Simulation summary

When Nb6PdPt (Pm-3) is calculated with r2SCAN, the volume of the unit cell (8 atoms) is 138.4 Å³ and the volume per atom is 17.30 Å³.
When Mo4Cr3 (I4/mmm) is calculated with PBEsol, the cell volume is 191.0 Å³ and the number of formula units Z is 2.
We ran PET-OMAD-S (machine-learned potential) on fcc Na and found that its cell volume V (4 atoms) is 145.7 Å³ and its volume per atom is 36.44 Å³.
We ran r²SCAN+U on SnVO4 (Cmmm) and found that its unit cell volume is 131.2 Å³, its number of formula units Z is 2 and its volume per atom is 10.93 Å³.
We ran PBEsol on Ir2GaAl (P4/mmm) and found that its cell volume is 54.24 Å³, its number of formula units Z is 1 and its volume per atom is 13.56 Å³.
When NiPt3B2 (C2/m) is calculated with r2SCAN, the volume of the unit cell (24 atoms) is 290.2 Å³.
When Ni3Au4 (I4/mmm) is calculated with r2SCAN, the conventional cell volume (14 atoms) is 203.4 Å³.
We ran r2SCAN on Ti3Fe2Be (P4/mmm) and found that its conventional cell volume (Z = 1) is 75.84 Å³.
When tetragonal BaTiO3 (P4mm) is calculated with r2SCAN, the cell volume V (Z = 1) is 64.73 Å³.
We ran PET-OMat-S (machine-learned potential) on K2TeCl3I3 (R3m) and found that its unit cell volume (hexagonal axes, Z = 3) is 1107 Å³ and its volume per atom is 41.02 Å³.
We ran r2SCAN on Y3Zr4Rh6B8 (P6/mmm) and found that its cell volume (21 atoms) is 290.8 Å³ and its volume per atom is 13.85 Å³.
We ran HSEsol on RbY(TeO3)2 (Pnma) and found that its cell volume (40 atoms) is 705.2 Å³.